Simulation summary

Calculations on orthorhombic Nb₄AgPd intermetallic (#65) with r2SCAN yield an atomic volume of 17.1 Å³/atom.
With r2SCAN+U, we obtain for monoclinic potassium nickel fluoride (K₂Ni₃F₈) (#12) a specific heat at constant volume at 298 K of 0.691 J g⁻¹ K⁻¹.